crystal & space group & theory & K0 [GPa] \\
\hline
Ag3AuZn & C2/m & r2SCAN & 111 \\
FeNi3Al4 & P4/mmm & r2SCAN & 156 \\
La8Au2Ga & C2/m & r2SCAN & 36 \\
CsYCdBr6 & P312 & r2SCAN+rVV10 & 14 \\
TiMoS2Se2 & P-6m2 & LDA & 59 \\
Pd2TiTe3 & P21/m & r2SCAN+rVV10 & 35 \\
In2(CN2)3 & C2/m & r2SCAN+rVV10 & 67 \\
TaIr2Pd & P4/mmm & r2SCAN & 306 \\
ordered CdSe0.8S0.2 & P3m1 & r2SCAN+rVV10 & 55 \\
V2SiO5 & P-1 & r2SCAN & 159 \\
Li2TiN2 & P-3m1 & r2SCAN & 136 \\
RaAc9Sb6Te3Se & P4/mmm & r2SCAN+rVV10 & 53 \\
Ba3Ti2O7 & Fmm2 & r2SCAN & 101 \\
Cd2HgZnS4 & P-4m2 & PET-OMAD-S (machine-learned potential) & 63 \\
TiNbMoRh & P4mm & r2SCAN & 210 \\
Cs2HfO3 & Cmcm & r2SCAN & 48 \\